Simulation summary

r²SCAN gives NiPd5Al2 (Pbam) a calculated bandgap energy of 0.00 eV.
vdW-DF-cx predicts that SiC (silicon carbide) (Imm2) (at 8 GPa) has a calculated bandgap energy of 0.18 eV. Experiment gives SiC (6H, P63mc) at ambient pressure a band gap of 2.86 eV (300 K).
HSE predicts that Sr4YTi3O12 (Im-3m) has a calculated bandgap energy of 0.00 eV.
r²SCAN predicts that BaSrAu2P2 (Imm2) has a calculated bandgap energy of 0.00 eV.